Calculated properties

r2SCAN meta-GGA run on NaHSe [P2_1/m, No. 11] finished: unit cell volume (Z = 2) = 115.3 Å³, volume per atom = 19.22 Å³
SCAN run on L12 Zr3Al finished: unit cell volume = 83.76 Å³, number of atoms in the cell = 4, volume per atom = 20.94 Å³
r2SCAN meta-GGA run on Zr8Ge8Sb2AsTe5 [P4mm, No. 99] finished: unit cell volume = 511.7 Å³, number of atoms in the cell = 24
PBE+D3(BJ) run on In4Se3S [P3m1, No. 156] finished: unit cell volume = 457.7 Å³, number of atoms in the cell = 16, volume per atom = 28.61 Å³